| formula | space group | case | theory | result |
|---|---|---|---|---|
| Co2O | Pnnm, #58 | at the lattice parameters of Co2N | AM05 | density of states within about 0.4 eV of the Fermi level 1.209 states/eV per atom; spin polarisation near the Fermi level -52.05 %; largest spin moment on one atom 1.821 μB |
| AuCu14Ni | Amm2, #38 | - | r²SCAN | states at Fermi level with spin-orbit coupling 0.33 per eV per atom |